[r2SCAN+rVV10] AgIn5Te8 (space group C2): bulk-to-shear modulus ratio = 1.98, longitudinal speed of sound = 2.88 km s⁻¹, v_t = 1.58 km s⁻¹, mean sound velocity v_m = 1.76 km s⁻¹, T_D = 160 K, κ_L,min = 0.31 W/m-K
[r2SCAN+U+rVV10] TiBr2F (space group Immm): bulk-to-shear modulus ratio = 1.48, longitudinal speed of sound = 3.79 km s⁻¹, v_t = 2.26 km s⁻¹, mean sound velocity v_m = 2.50 km s⁻¹, T_D = 261 K, κ_L,min = 0.57 W/m-K
[r2SCAN meta-GGA] Ni3B (space group Cmcm) (remark: metallic, and in good metals electrons carry most of the heat): bulk-to-shear modulus ratio = 3.42, longitudinal speed of sound = 6.29 km s⁻¹, v_t = 2.89 km s⁻¹, mean sound velocity v_m = 3.25 km s⁻¹, T_D = 463 K, κ_L,min = 1.5 W/m-K
[r2SCAN meta-GGA] Ag2CuRhO4 (space group P2/m): bulk-to-shear modulus ratio = 4.04, longitudinal speed of sound = 5.22 km s⁻¹, v_t = 2.25 km s⁻¹, mean sound velocity v_m = 2.54 km s⁻¹, T_D = 329 K, κ_L,min = 1.0 W/m-K
[r2SCAN+rVV10] LaPS4 (space group P21/m): bulk-to-shear modulus ratio = 2.19, longitudinal speed of sound = 3.39 km s⁻¹, v_t = 1.80 km s⁻¹, mean sound velocity v_m = 2.02 km s⁻¹, T_D = 205 K, κ_L,min = 0.45 W/m-K
[r2SCAN meta-GGA] VCr2 (space group I4/mmm) (remark: metallic, and in good metals electrons carry most of the heat): bulk-to-shear modulus ratio = 1.26, longitudinal speed of sound = 5.87 km s⁻¹, v_t = 3.64 km s⁻¹, mean sound velocity v_m = 4.02 km s⁻¹, T_D = 512 K, κ_L,min = 1.3 W/m-K
[r2SCAN meta-GGA] BaAu2SnGe (space group P4/nmm) (remark: metallic, and in good metals electrons carry most of the heat): bulk-to-shear modulus ratio = 2.47, longitudinal speed of sound = 3.31 km s⁻¹, v_t = 1.70 km s⁻¹, mean sound velocity v_m = 1.90 km s⁻¹, T_D = 195 K, κ_L,min = 0.44 W/m-K
[r2SCAN meta-GGA] MgCuP (space group P-62m): bulk-to-shear modulus ratio = 1.89, longitudinal speed of sound = 6.21 km s⁻¹, v_t = 3.46 km s⁻¹, mean sound velocity v_m = 3.85 km s⁻¹, T_D = 469 K, κ_L,min = 1.2 W/m-K
[r2SCAN meta-GGA] HfSn(BO3)2 (space group R-3): bulk-to-shear modulus ratio = 2.43, longitudinal speed of sound = 5.61 km s⁻¹, v_t = 2.89 km s⁻¹, mean sound velocity v_m = 3.24 km s⁻¹, T_D = 421 K, κ_L,min = 1.2 W/m-K
[r2SCAN meta-GGA] GeP4 (space group P21/c) (remark: metallic, and in good metals electrons carry most of the heat): bulk-to-shear modulus ratio = 2.02, longitudinal speed of sound = 4.62 km s⁻¹, v_t = 2.52 km s⁻¹, mean sound velocity v_m = 2.81 km s⁻¹, T_D = 310 K, κ_L,min = 0.74 W/m-K
[r2SCAN+rVV10] C14H12N2O6Zn (space group C2/c): bulk-to-shear modulus ratio = 2.96, longitudinal speed of sound = 4.72 km s⁻¹, v_t = 2.28 km s⁻¹, mean sound velocity v_m = 2.56 km s⁻¹, T_D = 364 K, κ_L,min = 1.2 W/m-K
[r2SCAN+U] CuV3(PO4)4 (space group Pm): bulk-to-shear modulus ratio = 1.22, longitudinal speed of sound = 5.77 km s⁻¹, v_t = 3.61 km s⁻¹, mean sound velocity v_m = 3.97 km s⁻¹, T_D = 525 K, κ_L,min = 1.4 W/m-K